DFT results

| formula | space group | functional | result |
|---|---|---|---|
| CaGeSi | C2/m | r2SCAN meta-GGA | unit cell volume 277.4 Å³; number of formula units Z 4; volume per atom 23.12 Å³ |
| PbSe$_{2}$Sn | P4/mmm | PET-OMAD-S (machine-learned potential) | unit cell volume 109.7 Å³; number of atoms in the cell 4; volume per atom 27.43 Å³ |